DFT results

When intermetallic TiAg5 (space group P4/mmm, tetragonal) is calculated with DFT-LDA, the volume of the conventional unit cell is 95.81 Å³, the number of formula units Z is 1 and the volume per atom is 15.97 Å³. When K2NaAgTe2 (space group P-4m2) is calculated with r2SCAN meta-GGA, the volume of the conventional unit cell is 193.4 Å³ and the number of formula units Z is 1. When cobalt nickel silicide (CoNiSi2) (space group Pmn2_1, orthorhombic) is calculated with MACE-MPA-0 (machine-learned potential), the volume of the conventional unit cell (Z = 2) is 94.49 Å³. When chromium tantalum oxide (CrTaO4) (space group I-4m2, tetragonal) is calculated with DFT (PBE), the volume of the conventional unit cell (12 atoms) is 147.4 Å³. We ran r2SCAN+rVV10 on thallium titanium sulfide (Tl2TiS3) (space group C2/c, monoclinic) and found that its volume of the conventional unit cell is 614.9 Å³, its number of atoms in the cell is 24 and its volume per atom is 25.62 Å³. When intermetallic YZn2Al (space group P6_3/mmc, hexagonal) is calculated with PET-MAD-S 1.6 (machine-learned potential), the volume of the conventional unit cell (8 atoms) is 152.6 Å³. We ran SevenNet-l3i5 (machine-learned potential) on GaAl3BAs5 (space group R3m) and found that its volume of the conventional unit cell (hexagonal axes, Z = 3) is 650.6 Å³ and its volume per atom is 21.69 Å³. When rubidium platinum iodide (Rb2PtI4) (space group I4/mmm, tetragonal) is calculated with r2SCAN+rVV10, the volume of the conventional unit cell is 614.6 Å³ and the number of atoms in the cell is 14. When tungsten boride (W4B3) (space group Imm2, orthorhombic) is calculated with DFT (PBEsol), the volume of the conventional unit cell (Z = 2) is 158.6 Å³. We ran PET-OMAD-S (machine-learned potential) on Al2InAs2P (space group Cm, monoclinic) and found that its volume of the conventional unit cell is 284.2 Å³ and its number of atoms in the cell is 12. When intermetallic CoBi3 (space group P2_1/c, monoclinic) is calculated with r2SCAN meta-GGA, the volume of the conventional unit cell is 446.9 Å³ and the number of formula units Z is 4. When PdNi5 (space group P-6m2) is calculated with DFT (PBEsol), the volume of the conventional unit cell is 67.68 Å³ and the number of formula units Z is 1.